Calculated properties

- Mo5Al [Cmmm]: vdW-DF3-opt2 atomic volume 15.4 A^3/atom
- Ru3YSi2 [P6/mmm], (10-10) plane strained biaxially by +2%, remaining dimensions unchanged: r²SCAN calculated Eg 0.00 eV
- ZrPdAg [P63/mmc], (11-20) surface, 4.7 Å film: HSE03 (remark: doubtful: it includes the strain energy of another functional's geometry) surface energy per unit area 1.26 J m-2
- Zn6Pd5Ir [Cmmm]: r²SCAN average Ir Bader charge -0.85 e, average Pd Bader charge -0.44 e, average Zn Bader charge 0.51 e
- Ga2Zn6Ag [Immm]: r²SCAN R(450 nm) 74 %, R(550 nm) 73 %, R(633 nm) 70 %, R(650 nm) 70 %
- RhLa2Si [R3m]: r2SCAN+rVV10 closest Rh–Si contact distance 2.47 angstrom, closest La–Rh contact distance 3.01 angstrom, closest La–Si contact distance 3.03 angstrom
- CoCuK2F6 [P4/mmm]: HSE calculated Eg 2.49 eV
- Ti2WSiC4 [P3m1]: HSE calculated Eg 0.00 eV
- Bi2Ti4O11 [C2/m], (010) surface, ending in Bi2Ti4O11 over Bi2Ti4O11, from the bulk band edges: HSE surface electron affinity (EA) 3.25 eV
- Cs2CdSe2O6 [R-3m]: r²SCAN (remark: without LO-TO splitting) highest-frequency Γ mode without LO–TO splitting 799 1/cm
- NaEuGeO4 [Pnma]: r2SCAN and HSE06 highest polar LO phonon frequency 831 1/cm
- In3La5Ca(10-10) surface [P-62m], outermost layer La2In, subsurface CaLaIn: r²SCAN surface energy per unit area 0.81 J m-2
- Al2ZnCuAu2Sc2 [P-4m2]: GGA-PBEsol bulk resistivity at room temperature 20.5 μΩ cm
- SnSiGe2 [P3m1]: HSE atomic volume 24.9 A^3/atom
- V12RhGa3 [Pmmm]: r²SCAN atomic volume 13.5 A^3/atom
- AgOF2 [C2]: r2SCAN+rVV10 4d-projected electron count per Ag site in the occupied bands 9.3, centre of gravity of the occupied Ag 4d states with respect to the top of the valence band -2.63 eV, 2p-projected electron count per O site in the occupied bands 3.7, centre of gravity of the occupied O 2p states with respect to the top of the valence band -4.59 eV, 2p-projected electron count per F site in the occupied bands 5.6, centre of gravity of the occupied F 2p states with respect to the top of the valence band -3.45 eV
- Tm15S22 [C2/m]: r²SCAN ħω_p 1.25 eV, root mean square (RMS) electron velocity on the Fermi surface 4.77 ×10⁵ m/s, ρλ 155 ×10⁻¹⁶ Ω m², lowest Drude plasma frequency 0.34 eV, largest principal value of ωp 1.97 eV, best-axis ρλ 66.7 ×10⁻¹⁶ Ω m²
- Sr0.5Ba0.5ZrO3/KNbO3 heterostructure, pseudomorphic on PrScO3(001): a dielectric-dependent hybrid + SOC (remark: this method failed a lab check: barrier for electrons) electron barrier from the first layer into the second layer -2.277 eV
- Pd7Y3P4 [C2/m]: r²SCAN closest Pd–P contact distance 2.43 angstrom, closest Y–P contact distance 2.93 angstrom
- Al3BC [P3m1]: r²SCAN atomic volume 12.3 A^3/atom
- Li5AlS4 [P21/m]: r²SCAN calculated Eg 4.20 eV
- Sb2Te3(0001) (R-3m) grown on SrV2O6(100) (Pnma): r2SCAN+rVV10 W_sep 0.180 J m-2, shortest distance across the interface 2.86 angstrom, interface dipole potential step ΔV -1.60 eV
- film of crystalline V3YN4 on a-HfO2: r²SCAN (remark: a learned potential made the glass; this method failed its lab check) effective work function 3.650 eV
- TmDy2Cs3Se6 [C2/m]: r2SCAN+rVV10 enthalpy of formation -2.04 eV atom⁻¹